We ran r2SCAN on BeZnSe2 (P-4m2) and found that its mean atoms-in-molecules (AIM) charge on Zn is 0.82 e, its mean atoms-in-molecules (AIM) charge on Be is 1.64 e and its mean atoms-in-molecules (AIM) charge on Se is -1.23 e.
We ran r2SCAN on HfZrSn4 (Amm2) and found that its single-crystal elastic constant C11 is 165 GPa, its single-crystal elastic constant C12 is 78.8 GPa, its single-crystal elastic constant C13 is 63.9 GPa, its single-crystal elastic constant C22 is 155 GPa, its single-crystal elastic constant C23 is 54.9 GPa and its single-crystal elastic constant C33 is 118 GPa.
When titanium monosulfide (P-6m2) is calculated with r2SCAN, the ρλ along the worst axis is 88.9 ×10⁻¹⁶ Ω m².
We ran r2SCAN on the (110) surface of Dy3SnC (Pm-3m) (ending in half a plane of Dy over DySnC) and found that its work function Φ is 2.61 eV.
We ran r2SCAN+U on InCoLiF6 (P4_2nm) and found that its largest local spin moment inside an integration sphere is 2.65 Bohr magnetons and its ΔE (lowest non-altermagnetic order minus lowest altermagnetic order) is -0.5 meV per magnetic atom.
We ran r2SCAN+rVV10 on HfPu2Na3Se6 (C2/m) and found that its main component Vzz of the EFG tensor at Hf is -4.02 ×10²¹ V/m², its η of the EFG at Hf is 0.03, its Hf quadrupolar coupling magnitude is 328 MHz and its max. NQR freq. (Hf) is 70.2 MHz.
We ran r2SCAN+rVV10 on PtS2 (0001) covered by KN3 (100) and found that its ideal work of separation is 0.28 J m-2, its minimum distance across the interface d_min is 3.13 Å and its interface dipole potential is -0.30 eV.
We ran r2SCAN+rVV10 on AlY3Sb4 (Amm2) and found that its V/N is 30.2 Å³/atom.